Formula & Space group & Method & ΔE$_{f}$ [eV per atom] \\
\hline
RaCo$_{2}$CmO$_{5}$ & P4/mmm & r2SCAN+U & -2.24 \\